Simulation summary

| Formula | Symmetry | System | Method | Remark | Result |
|---|---|---|---|---|---|
| ScRuIrIn | Pmmm | - | r2SCAN meta-GGA | - | atomic volume 16.4 Å³/atom |
| Er2NiRhAs2 | P-6m2 | - | r2SCAN+rVV10 | - | atomic volume 18.1 Å³/atom |
| Sc3AgN | P4/mbm | - | r2SCAN meta-GGA | - | mean Sc Bader volume 11.8 Å^3; mean Ag Bader volume 36.0 Å^3; mean N Bader volume 14.7 Å^3 |
| ZrWS3Te | P3m1 | - | r2SCAN+rVV10 | - | minimum optical phonon frequency ω_min at the Γ point (imaginary modes negative) 21.35 1/cm |
| InAl2P3 | Cc | - | GW (G0W0 from r2SCAN) | - | computed min. direct gap 2.77 eV; quasiparticle renormalization factor Z at the VBM 0.77; quasiparticle renormalization factor Z at the CBM 0.80; computed E_gap with SO coupling 2.57 eV; computed smallest same-k valence-to-conduction gap with SOC 2.77 eV |
| melt-quenched amorphous Si22Sb12Te27Se39 | - | - | r2SCAN+rVV10 | a learned potential made the glass | dens. 4.272 g/cm³; E 14.7 GPa; average coordination number 2.58; average bond length 2.489 Å; formation energy -0.206 eV atom⁻¹ |
| h-TbInO3 | - | - | r2SCAN meta-GGA | 4f levels left out | ΔE_hull 0.0 meV per atom; crystallographic density Dx 7.57 g/cm³ |
| TaRh4Al5 | P4/mmm | - | mBEEF | doubtful: it includes the strain energy of another functional's geometry | formation energy from the elements -1.09 eV atom⁻¹ |
| Ca2ZrO4 | Pbam | neutral missing Zr atom, under zirconium-rich conditions | r2SCAN meta-GGA | - | unrelaxed defect formation energy 17.54 eV; ΔM_tot 2 Bohr magnetons |
| MoPt12Cu3 | P4/mmm | - | r2SCAN meta-GGA | - | atomic volume 14.6 Å³/atom |
| IrGeP | Pmn2_1 | calculated at 600 K | r2SCAN meta-GGA | - | frequency below which phonons contribute 50% of κL in 100 nm grains 100 1/cm; frequency below which phonons contribute 90% of κL in 100 nm grains 174 1/cm |
| K2CuCl3F | Amm2 | - | HSE06 hybrid DFT | - | computed bandgap 3.14 eV |
| LiRuPdSb | P4/nmm | - | r2SCAN meta-GGA | - | atomic volume 15.0 Å³/atom |
| Ti5VC6 | C2/m | compare: elements | DFT (PBEsol) | - | V_PBEsol 9.67 Å³/atom; E_f (PBEsol) -0.851 eV atom⁻¹ |
| Ba4Hf3O10 | I4/mmm | - | r2SCAN meta-GGA | - | mean coefficient of linear thermal expansion at 100 K 4.7 ppm/°C; mean coefficient of linear thermal expansion at 200 K 6.4 ppm/°C; mean coefficient of linear thermal expansion at 300 K 7.3 ppm/°C; mean coefficient of linear thermal expansion at 400 K 7.8 ppm/°C; mean coefficient of linear thermal expansion at 500 K 8.1 ppm/°C; mean coefficient of linear thermal expansion at 700 K 8.3 ppm/°C |
| Fe6CoIr | Cmmm | - | r2SCAN meta-GGA | - | magnetic moment at the Co site 1.97 Bohr magnetons; magnetic moment at the Ir site 0.77 Bohr magnetons |
| 1L GaS on a TiN(100) electrode | - | - | r2SCAN+rVV10 | - | work of separation without relaxation 0.719 J m-2; interlayer distance 2.76 Å; contact work function 2.87 eV; vacuum level (VL) shift due to the added sheet 0.965 eV |
| Hf3Cu4Si2 | P-62m | dilute Pt dopant | r2SCAN meta-GGA | it replaces Cu; with a chemical potential of -0.13 eV for the replaced atom | impurity solution energy relative to its pure element -1.66 eV |
| Bi2O3 | P-42_1c | hole carriers | HSE06 + spin-orbit coupling | - | absolute Seebeck coefficient S(T = 600 K) at doping level N = 1e+18 cm⁻³ 809 uV/K; absolute Seebeck coefficient S(T = 600 K) at doping level N = 1e+19 cm⁻³ 610 uV/K; absolute Seebeck coefficient S(T = 600 K) at doping level N = 1e+20 cm⁻³ 413 uV/K; absolute Seebeck coefficient S(T = 600 K) at doping level N = 1e+21 cm⁻³ 223 uV/K |
| CsCoPO4 | P21/c | - | r2SCAN+U | - | θCW -7.7 K |
| Sc6CSe3 | P2_1/c | - | r2SCAN meta-GGA | - | density of states at the Fermi level 0.65 per eV per atom |
| Ga2Al2AsSb3 | Cm | Bi incorporated on the Sb sublattice (site 4 of 6), site fraction 1/18 | DFT (PBEsol) | - | computed occupied-unoccupied gap 0.000 eV |
| Ba2MnTiO6 | R-3m | - | r2SCAN+U | - | lattice vibrational free energy at 50 K 61 meV per atom; lattice vibrational free energy at 100 K 59 meV per atom; lattice vibrational free energy at 200 K 49 meV per atom; lattice vibrational free energy at 298 K 31 meV per atom; lattice vibrational free energy at 600 K -61 meV per atom; lattice vibrational free energy at 1000 K -239 meV per atom |
| NaSr3Be3(BO3)3F4 | R3m | calculated at 300 K | r2SCAN meta-GGA | - | median free path of the heat carriers 8.6 nm; median vg of heat-carrying phonons 2.9 km s⁻¹; median phonon scattering time for heat-carrying modes 3.0 ps |